Simulation summary

| formula | space group | functional | result | experiment |
|---|---|---|---|---|
| C₁₂H₃₈B₄N₂O₆ | P1̄, #2 | r²SCAN+rVV10 | hull distance 326 meV atom⁻¹; cohesive energy (E_coh) 4.08 eV atom⁻¹; crystal density 1.19 g/cm^3 | - |
| C16H15N3O4 | P-1 | r²SCAN+rVV10 | hull distance 259 meV atom⁻¹; cohesive energy (E_coh) 5.03 eV atom⁻¹; crystal density 1.54 g/cm^3 | - |
| C7H10Cl2F6N3O4P3 | P21 | r²SCAN+rVV10 | hull distance 380 meV atom⁻¹; cohesive energy (E_coh) 4.34 eV atom⁻¹; crystal density 2.06 g/cm^3 | - |
| AgK₄Rb₃F₈ | C2/m, #12 | DFT (r2SCAN) | hull distance 32 meV atom⁻¹; cohesive energy (E_coh) 3.63 eV atom⁻¹; crystal density 3.58 g/cm^3 | - |
| SnMgY₂O₆ | R3, #146 | DFT (r2SCAN) | hull distance 67 meV atom⁻¹; cohesive energy (E_coh) 6.09 eV atom⁻¹; crystal density 5.53 g/cm^3; heat of formation with spin-orbit effects included -3.061 eV atom⁻¹ | - |
| TiU₃Na₄N₈ | C2, #5 | DFT (r2SCAN) | hull distance 32 meV atom⁻¹; cohesive energy (E_coh) 5.19 eV atom⁻¹; crystal density 7.14 g/cm^3; heat of formation with spin-orbit effects included -1.249 eV atom⁻¹ | - |
| TiPtS₄ | P2/m, #10 | r²SCAN+rVV10 | hull distance 79 meV atom⁻¹; cohesive energy (E_coh) 4.79 eV atom⁻¹; crystal density 5.32 g/cm^3; heat of formation with spin-orbit effects included -0.903 eV atom⁻¹ | - |
| Na₂YbC₂O₆F | C2/c, #15 | DFT (r2SCAN) | hull distance 14 meV atom⁻¹; cohesive energy (E_coh) 5.40 eV atom⁻¹; crystal density 4.06 g/cm^3; heat of formation with spin-orbit effects included -2.296 eV atom⁻¹ | - |
| HfLi₂Fr₂Po₄ | C222, #21 | r²SCAN+rVV10 | hull distance 0.0 meV atom⁻¹; crystal density 6.78 g/cm^3; heat of formation with spin-orbit effects included -0.897 eV atom⁻¹ | - |
| CsGaSe₂O₈ | P3̄, #147 | DFT (r2SCAN) | hull distance 0.0 meV atom⁻¹; cohesive energy (E_coh) 3.85 eV atom⁻¹; crystal density 4.15 g/cm^3 | - |
| Sr6Ga2RuO12 | C2/m | DFT (r2SCAN) | hull distance 17 meV atom⁻¹; cohesive energy (E_coh) 5.23 eV atom⁻¹; crystal density 5.58 g/cm^3 | - |
| Cr₄CdMgSe₈ | F4̄3m, #216 | DFT (r2SCAN) | hull distance 0.0 meV atom⁻¹; cohesive energy (E_coh) 3.58 eV atom⁻¹; crystal density 5.20 g/cm^3 | - |
| GeS₂O₈ | C2/m, #12 | r²SCAN+rVV10 | hull distance 91 meV atom⁻¹; cohesive energy (E_coh) 4.35 eV atom⁻¹; crystal density 3.25 g/cm^3 | GeS2O8 (phase not stated): density 3.92 g/cm³ |
| RbAuGeSe3 | C2/m | r²SCAN+rVV10 | hull distance 14 meV atom⁻¹; cohesive energy (E_coh) 3.41 eV atom⁻¹; crystal density 5.39 g/cm^3; heat of formation with spin-orbit effects included -0.601 eV atom⁻¹ | - |
| Na3CrV2S6 | C2/m | DFT (r2SCAN) | hull distance 4 meV atom⁻¹; cohesive energy (E_coh) 4.12 eV atom⁻¹; crystal density 3.18 g/cm^3 | - |
| VCrO₄ | Imma, #74 | r²SCAN+U | hull distance 41 meV atom⁻¹; crystal density 4.57 g/cm^3 | - |
| MgKAsI₆ | P312, #149 | r²SCAN+rVV10 | hull distance 41 meV atom⁻¹; cohesive energy (E_coh) 2.44 eV atom⁻¹; crystal density 4.18 g/cm^3; heat of formation with spin-orbit effects included -0.818 eV atom⁻¹ | - |
| K4BiPu3O12 | P-1 | r²SCAN+U | hull distance 33 meV atom⁻¹; crystal density 6.81 g/cm^3 | - |
| C14H16N2O6Zn | P21/c | r²SCAN+rVV10 | hull distance 144 meV atom⁻¹; cohesive energy (E_coh) 4.88 eV atom⁻¹; crystal density 1.78 g/cm^3 | - |
| Cs3CeY2S6 | C2/m | r²SCAN+rVV10 | hull distance 6 meV atom⁻¹; cohesive energy (E_coh) 4.98 eV atom⁻¹; crystal density 4.25 g/cm^3 | - |
| BiCsSiS₄ | P2₁/c, #14 | r²SCAN+rVV10 | hull distance 0.0 meV atom⁻¹; cohesive energy (E_coh) 3.89 eV atom⁻¹; crystal density 4.24 g/cm^3; heat of formation with spin-orbit effects included -0.919 eV atom⁻¹ | density 4.225 g/cm³ (monoclinic, 153 K, from X-ray cell) |
| CrZnP₂O₇ | P1̄, #2 | r²SCAN+U | hull distance 28 meV atom⁻¹; crystal density 3.96 g/cm^3 | - |
| HfCdTlF₇ | Cmcm, #63 | DFT (r2SCAN) | hull distance 0.0 meV atom⁻¹; cohesive energy (E_coh) 4.78 eV atom⁻¹; crystal density 6.53 g/cm^3; heat of formation with spin-orbit effects included -3.187 eV atom⁻¹ | - |
| Mn₂O₃ | R3̄, #148 | r²SCAN+U | hull distance 64 meV atom⁻¹; crystal density 5.23 g/cm^3 | Mn2O3 (bixbyite, Ia-3): density 5.02 g/cm³ |